{"compound": "(112)-oriented tetragonal niobium phosphide surface", "space_group": "#109", "method": "r2SCAN meta-GGA", "surface energy [J/m²]": 2.21}
{"compound": "monoclinic ordered Bi2Te0.5S2.5", "space_group": "#12", "method": "HSE06 with spin–orbit coupling", "undoped conductivity over relaxation time (300 K) [×10¹⁸ per Ω m s]": 0.0054, "undoped conductivity over relaxation time (600 K) [×10¹⁸ per Ω m s]": 0.45, "undoped conductivity over relaxation time (900 K) [×10¹⁸ per Ω m s]": 2.4}